We ran the study of a defect (r2SCAN+rVV10, against HSE06's band edges) on interstitial mercury in tetragonal CdSb2 (I4122) and found that its defect formation energy for a midgap Fermi level, minimized over the allowed atomic chemical potentials is -0.28 eV and its ΔE_f of the interstitial (E_F at mid-gap, μ of the pure element) is -0.28 eV.
When antisite magnesium on the indium sublattice in monoclinic Mg4Sc5In3S16 (P2) is calculated with the study of a defect (r2SCAN+rVV10, against HSE06's band edges), the defect formation energy for a midgap Fermi level, minimized over the allowed atomic chemical potentials is 0.27 eV.
When interstitial cobalt in rhombohedral BiSbTe3 (R3m) is calculated with the study of a defect (r2SCAN+rVV10, against HSE06's band edges), the defect formation energy for a midgap Fermi level, minimized over the allowed atomic chemical potentials is 1.46 eV and the ΔE_f of the interstitial (E_F at mid-gap, μ of the pure element) is 1.12 eV.
We ran the study of a defect (r2SCAN, against HSE06's band edges, with one trapped carrier's self-interaction removed) on interstitial chlorine in orthorhombic Pb5Zr2Ti3O15 (Pmm2) and found that its defect formation energy for a midgap Fermi level, minimized over the allowed atomic chemical potentials is 2.65 eV and its ΔE_f of the interstitial (E_F at mid-gap, μ of the pure element) is 0.98 eV.